Simulation summary

When CaCu4P2 (P42/mnm) is calculated with DFT-r2SCAN, the average QTAIM charge of Ca is 1.39 e, the average QTAIM charge of Cu is 0.16 e and the average QTAIM charge of P is -1.02 e. We ran DFT-r2SCAN on LaPdAl3 (Pnma) and found that its La 5d electron count per atom (filled states) is 2.4, its occupied La 5d band centre relative to EF is -1.88 eV, its La 4f electron count per atom (filled states) is 0.1, its occupied La 4f band centre relative to EF is -1.42 eV, its Pd 4d electron count per atom (filled states) is 9.3 and its occupied Pd 4d band centre relative to EF is -4.20 eV. We ran DFT-r2SCAN on AgNiIn3 (P3m1) and found that its average volume per atom is 19.8 Å^3/atom. When W3In (Pm-3n) is calculated with HSE12s (remark: without LO-TO splitting), the highest optical phonon frequency at Γ is 227 cm⁻¹. When RuSeS (Fdd2) is calculated with DFT-r2SCAN, the Ru 4d electron count per atom (filled states) is 7.1, the occupied Ru 4d band center relative to the valence band maximum is -2.16 eV, the Se 4p electron count per atom (filled states) is 4.1, the occupied Se 4p band center relative to the valence band maximum is -4.30 eV, the S 3p electron count per atom (filled states) is 4.2 and the occupied S 3p band center relative to the valence band maximum is -4.41 eV. When Ni2Nb8O15 (C2/c) is calculated with DFT-r2SCAN, the K0 is 216 GPa. When TlAg2RhCl8 (P2/m) is calculated with r2SCAN+SOC, the SOC-induced valence-band spin splitting is 0.00 meV, the valence-band spin-splitting coefficient α is 0.00 eV Å, the conduction-band spin splitting Δc is 0.00 meV and the conduction-band spin-splitting coefficient α is 0.00 eV Å. We ran DFT-HSE06 on BaPtSeO6 (P312) and found that its calculated smallest direct gap is 3.86 eV, its bandgap calculated with spin–orbit coupling (SOC) is 3.61 eV and its calculated minimum direct band gap with spin-orbit coupling is 3.61 eV. When Te on Cd's site in CdZnTe2 (Cm) (site 2a at 0 0 0, in the growth that favours it most) is calculated with r2SCAN+rVV10 with HSE06 band edges (remark: further charges may be stable), the defect formation energy with EF halfway between the VBM and CBM is 1.34 eV. When CoRh2Pt (P4/mmm) is calculated with DFT-r2SCAN, the real part of the dielectric function at 633 nm is -24 and the ε2 at 633 nm is 31. We ran DFT (LDA) on Ru3In2B2 (Cmmm) and found that its DOS near EF (about ±0.2 eV) is 0.576 states/eV per atom. We ran DFT-r2SCAN on YBiO2S (P3m1) (remark: signs depend on the cell's orientation) and found that its nonlinear optical coefficient d31 is 17.6 pm/V, its nonlinear optical coefficient d22 is 17.0 pm/V and its nonlinear optical coefficient d33 is -1.91 pm/V. When an O-site vacancy in Pb2(BO3)Br (P321) (at the chemical potential limit most favorable to the defect) is calculated with r2SCAN with HSE06 band edges (remark: further charges may be stable), the defect formation energy with EF halfway between the VBM and CBM is 2.28 eV. We ran DFT-r2SCAN on Mg5Au6Ga (Immm) and found that its real part of the dielectric function at 633 nm is -31 and its ε2 at 633 nm is 18. We ran DFT-r2SCAN on Hf2Zn3Ga3 (Pmmm) and found that its (ρλ)_max (worst transport axis) is 17.7 ×10⁻¹⁶ Ω m². We ran PET-MAD-S 1.6 (machine-learned potential) on Y3CuAl5 (P-62m) and found that its C44 is 73.08 GPa, its ν (Hill average) is 0.213, its longitudinal wave velocity of the polycrystalline aggregate is 5.746 km/s, its polycrystalline transverse sound velocity is 3.469 km/s and its Debye temperature ΘD from the average sound velocity is 418.6 K. When Sr2TbRuO6 (P21/c) (at T = 300 K) is calculated with DFT-r2SCAN, the lattice contribution to the thermal conductivity is 3.1 W/(m·K), the isotopically pure lattice thermal conductivity is 3.1 W/(m·K), the κL at 100 nm grain size is 2.3 W/(m·K), the lattice heat diffusivity is 1.3 mm²/s, the isochoric volumetric heat capacity is 2.46 MJ/(m³ K) and the heat-capacity-weighted anharmonic phonon linewidth as a percentage of frequency is 2.9. We ran r2SCAN+rVV10 on BaTaVO6 (P21) and found that its ρ_calc is 6.61 g/cm³ and its atomization energy per atom is 6.68 eV/atom. We ran r2SCAN+rVV10 on Cs8H3O (R-3m) and found that its ρ_calc is 3.04 g/cm³, its energy relative to competing phases is 30 meV per atom and its atomization energy per atom is 1.78 eV/atom. We ran PET-OMAD-S (machine-learned potential) on ordered ZrTa0.5Nb0.5O4F (P2) ((001)-plane biaxial strain: +2.25%, cell clamped out of plane) and found that its elastic strain energy is 14.82 meV per atom and its mean in-plane stress (negative in compression) is 7.492 GPa. We ran r2SCAN+rVV10 on a (110)-oriented surface of NbRhCuIn (F-43m) (film 6.7 angstroms in thickness) and found that its specific surface energy is 2.04 J m⁻². When NiCuAl (Cmcm) is calculated with DFT-r2SCAN, the ρ_calc is 7.09 g/cm³, the energy relative to competing phases is 37 meV per atom, the atomization energy per atom is 4.46 eV/atom and the electronic DOS g(EF) is 0.26 per eV per atom. We ran DFT-HSE06 on holes trapped by the film itself in a-Nb2O5 (site-averaged) (remark: this method failed its lab check; a learned potential made the glass) and found that its (+/2+) charge transition level above the VBM is 2.10 eV, its (+/2+) charge transition level below the CBM is 2.21 eV, its (0/+) charge transition level above the VBM is 1.13 eV, its (0/+) charge transition level below the CBM is 3.18 eV, its (0/2+) charge transition level above the VBM is 1.61 eV and its (0/2+) charge transition level below the CBM is 2.70 eV. We ran r2SCAN+rVV10 on CoFeSe2 (P-4m2) and found that its me* in the ab plane is 5.3 m0 and its electron effective mass along c is 12 m0.